At the DFT-r2SCAN level, Mo2Mn3Fe in P63/mmc shows a CIE L* of 83, a CIE 1976 a* coordinate of 0.00, a CIELAB yellow-blue coordinate b* of 1 and a C* (CIELAB color) of 1. At the mBEEF level, K$_4$Rb$_2$Au$_4$BrCl in No. 119 shows a ΔH$_f$ of -0.94 eV per atom. According to r2SCAN+rVV10 with HSE06 band edges, germanium-site antimony (Sb$_\text{Ge}$) in La$_3$CuGeSe$_7$ in No. 173 has a (+1/0) CTL above the VBM of 1.11 eV, a (+1/0) CTL below the CBM of 1.03 eV, a (0/−1) CTL above the VBM of 1.36 eV and a (0/−1) CTL below the CBM of 0.79 eV. At the r2SCAN+rVV10 level, Ca$_{12}$Bi$_4$N$_3$Se in No. 229 shows a Fermi-level density of states of 0.16 per eV per atom. At the DFT-r2SCAN level, Zr$_4$C$_2$SbP in No. 187 shows an electric field gradient V$_{zz}$ at P of -0.79 ×10²¹ V/m² and an asymmetry parameter η of the P EFG tensor of 0.00. According to r2SCAN+rVV10, amorphous Zr55Ta21Al17Lu7 oxide (remark: a learned potential made the glass; this method failed its lab check; its conductivities tend to be low) has a κ$_{AF}$(100 K) of 0.429 W/m-K, a κ$_{AF}$(150 K) of 0.612 W/m-K, a κ$_{AF}$(200 K) of 0.747 W/m-K, a κ$_{AF}$(250 K) of 0.845 W/m-K, a κ$_{AF}$(400 K) of 1.01 W/m-K and a κ$_{AF}$(500 K) of 1.06 W/m-K. According to DFT-r2SCAN, VCoPdPt in No. 119 has an elastic constant C$_{11}$ of 263 GPa, an elastic constant C$_{12}$ of 158 GPa, an elastic constant C$_{13}$ of 150 GPa, an elastic constant C$_{33}$ of 299 GPa, an elastic constant C$_{44}$ of 131 GPa and an elastic constant C$_{66}$ of 136 GPa. At the r2SCAN+rVV10 with HSE06 band edges level, strontium-site erbium (Er$_\text{Sr}$) in Sr$_4$SeS$_3$ in No. 12 (Wyckoff position 4i (0.37, 0, 0.13), at the chemical potential limit that most favours the defect) shows a formation energy in the +1 charge state with the Fermi level at the valence band maximum of -2.52 eV and a formation energy in the 0 charge state with the Fermi level at the valence band maximum of 0.70 eV.